{"formula": "C7H7MgNO6", "sg": "C2/c", "xc": "r²SCAN+rVV10", "intralayer electron effective mass [m_e]": 4.5, "conduction-band density-of-states effective mass [m_e]": 4.7, "effective conduction band density of states (300 K) [per cm³]": 2.6e+20, "energy of the next conduction band above the lowest one [eV]": 0.00, "effective mass of holes [m_e]": 5.3, "effective mass of holes within the layers [m_e]": 3.6}
{"formula": "C16H8Ag2F6N2O4", "sg": "C2/c", "xc": "r²SCAN+rVV10", "intralayer electron effective mass [m_e]": 2.4, "conduction-band density-of-states effective mass [m_e]": 7.3, "effective conduction band density of states (300 K) [per cm³]": 5e+20, "energy of the next conduction band above the lowest one [eV]": 0.00, "effective mass of holes [m_e]": 5.2, "effective mass of holes within the layers [m_e]": 3.5}